{"compound": "La4PdSn3", "space_group": "Pmm2, orthorhombic", "method": "DFT-r2SCAN", "La 5d partial density of states at the Fermi level per eV per La atom": 0.75, "La 4f partial density of states at the Fermi level per eV per La atom": 0.070, "Pd 4d partial density of states at the Fermi level per eV per Pd atom": 0.13, "Sn 5s partial density of states at the Fermi level per eV per Sn atom": 0.013, "Sn 5p partial density of states at the Fermi level per eV per Sn atom": 0.32}
{"compound": "LaBi5O9", "space_group": "Cm, monoclinic", "method": "DFT-HSE06", "computed smallest valence-to-conduction band separation at the same k-point [eV]": 2.28, "computed band gap including spin-orbit coupling [eV]": 2.22, "computed min. direct gap (incl. SOC) [eV]": 2.22}
{"compound": "Li3Pm2SmS6", "space_group": "C2/m, monoclinic", "method": "DFT-r2SCAN", "remark": "4f levels left out", "computed smallest valence-to-conduction band separation at the same k-point [eV]": 2.59}
{"compound": "NaYPuCl6", "space_group": "P-31c, trigonal", "method": "r2SCAN+U", "valence band edge splitting ΔEv between spin channels [eV]": 4.70, "CBM offset between the two spin channels [eV]": 0.19}